First-principles data

We ran DFT (r2SCAN) on Ca1 F3 Li1 in Pnma and found that its conventional cell volume is 216.2 Å³ and its number of atoms in the cell is 20.
We ran DFT (r2SCAN) on B2 Fe5 P1 in I4/mcm and found that its conventional cell volume is 309.8 Å³, its number of formula units Z is 4 and its volume per atom is 9.680 Å³.
When Si1 Sn1 Te5 in I4̄ is calculated with DFT (r2SCAN), the conventional cell volume (14 atoms) is 450.7 Å³ and the volume per atom is 32.19 Å³.
We ran DFT (r2SCAN) on ordered W₀.₅Mo₀.₅Ni₄ in P4/m and found that its conventional cell volume (10 atoms) is 113.4 Å³ and its volume per atom is 11.34 Å³.
We ran MACE-MPA-0 (machine-learned potential) on Ir6 Ru1 V1 in P4/mmm and found that its conventional cell volume is 113.8 Å³ and its number of atoms in the cell is 8.
When Zr4InO2Se in P-6m2 is calculated with vdW-DF3-opt1, the conventional cell volume is 132.3 Å³, the number of formula units Z is 1 and the volume per atom is 16.54 Å³.
We ran DFT (r2SCAN) on Ga1 Ge1 Ti1 in Cmcm and found that its conventional cell volume is 189.8 Å³ and its number of atoms in the cell is 12.
We ran DFT (LDA) on Li2 Na1 Sb1 in Fm3̄m and found that its conventional cell volume is 295.1 Å³, its number of atoms in the cell is 16 and its volume per atom is 18.45 Å³.
When Ag2 As1 K2 P1 Rb2 in Pm is calculated with DFT (r2SCAN), the conventional cell volume is 244.2 Å³ and the number of formula units Z is 1.
We ran r2SCAN+rVV10 on Sb1 Te3 Th4 in P4/mmm and found that its conventional cell volume (Z = 1) is 227.5 Å³.
When Mg4As2Se in Fd-3m is calculated with DFT (r2SCAN), the conventional cell volume (56 atoms) is 1374 Å³.
When ZnSnO3 in C2/m is calculated with SCAN, the conventional cell volume (Z = 4) is 252.6 Å³ and the volume per atom is 12.63 Å³.